formula & space group & functional & remark & thermopower S (undoped, T = 300 K) [μV K⁻¹] & thermopower S (undoped, T = 600 K) [μV K⁻¹] & thermopower S (undoped, T = 900 K) [μV K⁻¹] \\
\hline
TaGa3 & I4/mmm, #139 & r²SCAN + SOC & The undoped crystal's own electrons and holes change the coefficient by 10 μV/K or more up to 10²¹ per cm³ at 300 K, up to 10²¹ at 600 K and up to 10²¹ at 900 K, and the second set's often at heavier doping and lower temperature too. Those values, of which some even have their sign reversed, hang on the overlap, and on giving electrons and holes the same relaxation time. HSE06 gives these bands no gap & -16 & -24 & -30 \\